With DFT (r2SCAN), we obtain for Zn3Ga4Al in R-3m, rhombohedral a mean Zn Bader volume of 16.0 Å3, a mean Ga Bader volume of 19.3 Å3 and a mean Al Bader volume of 14.0 Å3. With r2SCAN+rVV10, we obtain for Tl3BSe3 in P2_1/m, monoclinic a √⟨u_a²⟩ of Tl at 298 K of 0.200 Å, a b-axis RMS displacement of Tl at 298 K of 0.187 Å, a Tl c-axis RMS displacement at 298 K of 0.188 Å, a √⟨u_a²⟩ of B at 298 K of 0.156 Å, a b-axis RMS displacement of B at 298 K of 0.144 Å and a B c-axis RMS displacement at 298 K of 0.143 Å.